First-principles data

Calculations on Cu₂HgCl₃I [P1] with PBEsol yield a unit cell volume of 179.9 Å³ and a number of formula units Z of 1. With r2SCAN+SOC, we obtain for Sn₄S₃Se [Pmmm] a unit cell volume of 200.6 Å³ and a number of formula units Z of 1. Calculations on Sr₂Bi₂O₂Se₃ [C2/m] with r2SCAN yield a unit cell volume (Z = 2) of 446.2 Å³ and a volume per atom of 24.79 Å³. With SevenNet-l3i5+D3(BJ) (machine-learned potential), we obtain for InGaY₂N₄ [P4̄2m] a unit cell volume of 125.8 Å³ and a number of formula units Z of 1. With r2SCAN, we obtain for Ta₃W₂Au₄ [I4/mmm] a unit cell volume of 309.2 Å³, a number of formula units Z of 2 and a volume per atom of 17.18 Å³. With PBE, we obtain for PbLaScO₄ [I4mm] a unit cell volume (14 atoms) of 211.6 Å³. Calculations on rock-salt zirconium monocarbide [Fm3̄m] with PBE yield a unit cell volume of 103.8 Å³ and a number of formula units Z of 4. Calculations on Pt₂Pd₃Ge₂V₃ [P3m1] with r2SCAN yield a unit cell volume (10 atoms) of 173.8 Å³ and a volume per atom of 17.38 Å³. Calculations on GaAlNP [R3m] with LDA yield a unit cell volume (hexagonal axes) of 181.1 Å³, a number of formula units Z of 3 and a volume per atom of 15.09 Å³. Calculations on ScPtGa5 [P4/mmm] with r2SCAN yield a unit cell volume of 120.8 Å³ and a number of atoms in the cell of 7. With r2SCANh, we obtain for SrPdSi₃ [I4mm] a unit cell volume (10 atoms) of 184.6 Å³. With r2SCAN+D3(BJ), we obtain for magnesium selenide (MgSe) [Cm] a unit cell volume (Z = 6) of 310.3 Å³.